crystal  symmetry  theory  result
A15 HgTi$_{3}$  No. 223  GGA-PBE  conventional cell volume 140.7 Å³; number of formula units Z 2; volume per atom 17.58 Å³
Cd$_{5}$Ca  No. 191  PET-OMAD-S (machine-learned potential)  conventional cell volume 139.0 Å³; number of formula units Z 1
RuLaSi$_{3}$  No. 107  PET-MAD-S 1.6 (machine-learned potential)  conventional cell volume (10 atoms) 180.2 Å³; volume per atom 18.02 Å³
AlBiLa$_{2}$O$_{6}$  No. 225  MACE-MPA-0 (machine-learned potential)  conventional cell volume 557.9 Å³; number of atoms in the cell 40